η-MgZn2 in P63/mmc, (11-22) surface by r2SCAN meta-GGA => WF 4.10 eV
MgRuSn4 in I4/mcm, No. 140, (101)-oriented surface, terminated by Sn over Ru by r2SCAN meta-GGA => WF 4.29 eV
Zr2PbC in P63/mmc, (10-12) surface by DFT (PBEsol) => WF 3.36 eV
Ag5Cu3 in C2/m, No. 12, (100)-oriented surface, 13.5 Å thin film by r2SCAN meta-GGA => WF 4.27 eV